Calculated properties

## Cu2MnPaO6 [P1]
r2SCAN+U shifted to the HSE06 gap results
refractive index extrapolated to infinite wavelength: 2.32
high-frequency dielectric constant: 5.40
refractive index at a wavelength of 589 nm: 2.47
long-wavelength Δn: 0.251
birefringence Δn at 589 nm: 0.294
Abbe number (νd): 9.2

## Tl5InCl6 [C2/m]
r2SCAN+rVV10 shifted to the HSE06 gap results
refractive index extrapolated to infinite wavelength: 2.13
high-frequency dielectric constant: 4.52
refractive index at a wavelength of 589 nm: 2.25
long-wavelength Δn: 0.000
birefringence Δn at 589 nm: 0.001
direct-transition absorption onset at α = 1 × 10⁴ cm⁻¹: 2.70 eV

## CsFePdF6 [P312]
r2SCAN+U shifted to the HSE06 gap results
refractive index extrapolated to infinite wavelength: 1.51
high-frequency dielectric constant: 2.28
refractive index at a wavelength of 589 nm: 1.53
long-wavelength Δn: 0.047
birefringence Δn at 589 nm: 0.056
Abbe number (νd): 36

## Li4Ra3As4 [Immm]
r2SCAN+rVV10 shifted to the HSE06 gap results
refractive index extrapolated to infinite wavelength: 2.89
high-frequency dielectric constant: 8.33
refractive index at a wavelength of 589 nm: 3.26
long-wavelength Δn: 0.129
birefringence Δn at 589 nm: 0.070
direct-transition absorption onset at α = 1 × 10⁴ cm⁻¹: 1.60 eV

## Rb5AuO2Se [P4/mmm]
r2SCAN+rVV10 shifted to the HSE06 gap results
refractive index extrapolated to infinite wavelength: 1.78
high-frequency dielectric constant: 3.19
refractive index at a wavelength of 589 nm: 1.85
long-wavelength Δn: 0.099
birefringence Δn at 589 nm: 0.132
direct-transition absorption onset at α = 1 × 10⁴ cm⁻¹: 2.97 eV

## TlCrSn2Cl8 [P-1]
r2SCAN+U+rVV10 shifted to the HSE06 gap results
refractive index extrapolated to infinite wavelength: 2.07
high-frequency dielectric constant: 4.30
refractive index at a wavelength of 589 nm: 2.16
long-wavelength Δn: 0.107
birefringence Δn at 589 nm: 0.123
Abbe number (νd): 17

## Ba2CaCl6 [Immm]
r2SCAN+rVV10 shifted to the HSE06 gap results
refractive index extrapolated to infinite wavelength: 1.71
high-frequency dielectric constant: 2.94
refractive index at a wavelength of 589 nm: 1.74
long-wavelength Δn: 0.006
birefringence Δn at 589 nm: 0.006
Abbe number (νd): 47

## Rb2YCu3F12 [C2]
r2SCAN shifted to the HSE06 gap results
refractive index extrapolated to infinite wavelength: 1.91
high-frequency dielectric constant: 3.65
refractive index at a wavelength of 589 nm: 2.75
long-wavelength Δn: 0.768
birefringence Δn at 589 nm: 2.187
direct-transition absorption onset at α = 1 × 10⁴ cm⁻¹: 1.73 eV

## AlSb [P42/mnm]
r2SCAN+rVV10 shifted to the HSE06 gap results
refractive index extrapolated to infinite wavelength: 3.08
high-frequency dielectric constant: 9.47
refractive index at a wavelength of 589 nm: 3.60
long-wavelength Δn: 0.090
birefringence Δn at 589 nm: 0.242
direct-transition absorption onset at α = 1 × 10⁴ cm⁻¹: 2.18 eV
experimental value: AlSb (F-43m): refractive index = 3.2 (optical region), electronic permittivity = 10.24 (300 K)

## NH4OCN [P4/nmm]
r2SCAN+rVV10 shifted to the HSE06 gap results
refractive index extrapolated to infinite wavelength: 1.61
high-frequency dielectric constant: 2.60
refractive index at a wavelength of 589 nm: 1.63
long-wavelength Δn: 0.379
birefringence Δn at 589 nm: 0.400
Abbe number (νd): 53

## Rb2PH [Pnma]
r2SCAN+rVV10 shifted to the HSE06 gap results
refractive index extrapolated to infinite wavelength: 1.92
high-frequency dielectric constant: 3.69
refractive index at a wavelength of 589 nm: 2.19
long-wavelength Δn: 0.077
birefringence Δn at 589 nm: 0.203
direct-transition absorption onset at α = 1 × 10⁴ cm⁻¹: 2.19 eV

## SrCr10O15 [Cmce]
r2SCAN+U shifted to the HSE06 gap results
refractive index extrapolated to infinite wavelength: 3.14
high-frequency dielectric constant: 9.88
refractive index at a wavelength of 589 nm: 1.50
long-wavelength Δn: 0.894
birefringence Δn at 589 nm: 1.109
direct-transition absorption onset at α = 1 × 10⁴ cm⁻¹: 0.97 eV

## Hg3SnO2F6 [P-3m1]
r2SCAN+rVV10 shifted to the HSE06 gap results
refractive index extrapolated to infinite wavelength: 1.71
high-frequency dielectric constant: 2.93
refractive index at a wavelength of 589 nm: 1.74
long-wavelength Δn: 0.153
birefringence Δn at 589 nm: 0.171
Abbe number (νd): 28

## Rb4KF5 [I4/m]
r2SCAN shifted to the HSE06 gap results
refractive index extrapolated to infinite wavelength: 1.43
high-frequency dielectric constant: 2.03
refractive index at a wavelength of 589 nm: 1.43
long-wavelength Δn: 0.000
birefringence Δn at 589 nm: 0.000
Abbe number (νd): 95

## ZnHfO3 [R-3c]
r2SCAN shifted to the HSE06 gap results
refractive index extrapolated to infinite wavelength: 2.01
high-frequency dielectric constant: 4.03
refractive index at a wavelength of 589 nm: 2.04
long-wavelength Δn: 0.036
birefringence Δn at 589 nm: 0.038
Abbe number (νd): 42

## CsMo(SO4)2 [P-3]
r2SCAN+U shifted to the HSE06 gap results
refractive index extrapolated to infinite wavelength: 1.67
high-frequency dielectric constant: 2.80
refractive index at a wavelength of 589 nm: 1.69
long-wavelength Δn: 0.006
birefringence Δn at 589 nm: 0.006
Abbe number (νd): 47

## Ca2Sb2O5 [Pnma]
r2SCAN shifted to the HSE06 gap results
refractive index extrapolated to infinite wavelength: 2.09
high-frequency dielectric constant: 4.36
refractive index at a wavelength of 589 nm: 2.22
long-wavelength Δn: 0.189
birefringence Δn at 589 nm: 0.336
Abbe number (νd): 8.9

## RbTaF6 [R-3]
r2SCAN shifted to the HSE06 gap results
refractive index extrapolated to infinite wavelength: 1.49
high-frequency dielectric constant: 2.22
refractive index at a wavelength of 589 nm: 1.50
long-wavelength Δn: 0.014
birefringence Δn at 589 nm: 0.014
Abbe number (νd): 74

## KNaPuSe3 [P21/m]
r2SCAN+rVV10 shifted to the HSE06 gap results
refractive index extrapolated to infinite wavelength: 2.70
high-frequency dielectric constant: 7.31
refractive index at a wavelength of 589 nm: 2.03
long-wavelength Δn: 0.695
birefringence Δn at 589 nm: 0.646
direct-transition absorption onset at α = 1 × 10⁴ cm⁻¹: 1.23 eV

## K5AtCl4 [R-3m]
r2SCAN+rVV10 shifted to the HSE06 gap results
refractive index extrapolated to infinite wavelength: 1.63
high-frequency dielectric constant: 2.67
refractive index at a wavelength of 589 nm: 1.66
long-wavelength Δn: 0.005
birefringence Δn at 589 nm: 0.004
Abbe number (νd): 32

## Ac2HgO4 [C2/m]
r2SCAN shifted to the HSE06 gap results
refractive index extrapolated to infinite wavelength: 1.99
high-frequency dielectric constant: 3.98
refractive index at a wavelength of 589 nm: 2.04
long-wavelength Δn: 0.135
birefringence Δn at 589 nm: 0.145
Abbe number (νd): 29

## RbKHg2Br6 [R3]
r2SCAN+rVV10 shifted to the HSE06 gap results
refractive index extrapolated to infinite wavelength: 2.20
high-frequency dielectric constant: 4.85
refractive index at a wavelength of 589 nm: 2.53
long-wavelength Δn: 0.009
birefringence Δn at 589 nm: 0.211
direct-transition absorption onset at α = 1 × 10⁴ cm⁻¹: 1.63 eV

## Tl3Bi2SbSe6 [C2/m]
r2SCAN+rVV10 shifted to the HSE06 gap results
refractive index extrapolated to infinite wavelength: 4.30
high-frequency dielectric constant: 18.5
refractive index at a wavelength of 589 nm: 5.29
long-wavelength Δn: 0.154
birefringence Δn at 589 nm: 0.097
direct-transition absorption onset at α = 1 × 10⁴ cm⁻¹: 0.78 eV

## AuTeBr8 [P-1]
r2SCAN+rVV10 shifted to the HSE06 gap results
refractive index extrapolated to infinite wavelength: 2.42
high-frequency dielectric constant: 5.85
refractive index at a wavelength of 589 nm: 2.78
long-wavelength Δn: 0.321
birefringence Δn at 589 nm: 0.550
direct-transition absorption onset at α = 1 × 10⁴ cm⁻¹: 1.84 eV

## MgFe2SbO6 [P1]
r2SCAN+U shifted to the HSE06 gap results
refractive index extrapolated to infinite wavelength: 2.09
high-frequency dielectric constant: 4.38
refractive index at a wavelength of 589 nm: 2.23
long-wavelength Δn: 0.018
birefringence Δn at 589 nm: 0.041
direct-transition absorption onset at α = 1 × 10⁴ cm⁻¹: 2.67 eV

## Na2NiMn2O6 [C2/m]
r2SCAN+U shifted to the HSE06 gap results
refractive index extrapolated to infinite wavelength: 2.17
high-frequency dielectric constant: 4.73
refractive index at a wavelength of 589 nm: 2.29
long-wavelength Δn: 0.281
birefringence Δn at 589 nm: 0.339
Abbe number (νd): 13

## KMgAuTe2 [Cmme]
r2SCAN+rVV10 shifted to the HSE06 gap results
refractive index extrapolated to infinite wavelength: 2.45
high-frequency dielectric constant: 5.99
refractive index at a wavelength of 589 nm: 2.65
long-wavelength Δn: 0.157
birefringence Δn at 589 nm: 0.172
direct-transition absorption onset at α = 1 × 10⁴ cm⁻¹: 2.96 eV

## C7H4BrN3O2 [P21/c]
r2SCAN+rVV10 shifted to the HSE06 gap results
refractive index extrapolated to infinite wavelength: 1.98
high-frequency dielectric constant: 3.92
refractive index at a wavelength of 589 nm: 2.19
long-wavelength Δn: 0.791
birefringence Δn at 589 nm: 1.184
direct-transition absorption onset at α = 1 × 10⁴ cm⁻¹: 2.56 eV

## Na2AgMnCl5 [Cmc21]
r2SCAN+U shifted to the HSE06 gap results
refractive index extrapolated to infinite wavelength: 1.72
high-frequency dielectric constant: 2.96
refractive index at a wavelength of 589 nm: 1.75
long-wavelength Δn: 0.031
birefringence Δn at 589 nm: 0.034
Abbe number (νd): 39

## Tl2PmTbSe4 [P2/m]
r2SCAN+rVV10 shifted to the HSE06 gap results
refractive index extrapolated to infinite wavelength: 2.74
high-frequency dielectric constant: 7.48
refractive index at a wavelength of 589 nm: 3.00
long-wavelength Δn: 0.067
birefringence Δn at 589 nm: 0.087
direct-transition absorption onset at α = 1 × 10⁴ cm⁻¹: 2.73 eV

## AgHg2AlSe4 [I-42m]
r2SCAN+rVV10 shifted to the HSE06 gap results
refractive index extrapolated to infinite wavelength: 2.83
high-frequency dielectric constant: 8.00
refractive index at a wavelength of 589 nm: 3.01
long-wavelength Δn: 0.006
birefringence Δn at 589 nm: 0.012
direct-transition absorption onset at α = 1 × 10⁴ cm⁻¹: 1.06 eV

## MnAlO3 [P-1]
r2SCAN+U shifted to the HSE06 gap results
refractive index extrapolated to infinite wavelength: 2.03
high-frequency dielectric constant: 4.11
refractive index at a wavelength of 589 nm: 2.09
long-wavelength Δn: 0.292
birefringence Δn at 589 nm: 0.335
Abbe number (νd): 21